crystal & space group & system & functional & result \\
\hline
WMoN2 & No. 123 & lattice fixed to that of ZrWN2 & PBEsol & avg. NN distance r_NN 2.207 Å; average Mo-site bond length (6 nearest neighbors) 2.207 Å \\
Al2GaN3 & No. 156 & ε_biax = -3% in the (0001) plane & PBEsol & atomic volume 10.3 Å3/atom \\